Calculated properties

1. AlWO₄ (Pmn2₁), temperature: 300: r2SCAN+U largest eigenvalue of κ_lat (r2SCAN+U, phonon BTE, T = 300 K) 25.15 W/m-K, directionally averaged isotopically pure lattice thermal conductivity κ_lat at room temperature from the Boltzmann transport equation with r²SCAN+U 14.11 W/m-K, four-phonon scattering fraction for heat-carrying modes at room temperature from the Boltzmann transport equation with r2SCAN+U 2.9 %, mean free path at which the normalized cumulative κph reaches 0.5 at room temperature in r²SCAN+U BTE calculations 57.4 nm, r2SCAN+U phonon thermal conductivity in the a direction at room temperature from Boltzmann transport theory 25.15 W/m-K, r2SCAN+U phonon thermal conductivity in the b direction at room temperature from the Boltzmann transport equation 8.82 W/m-K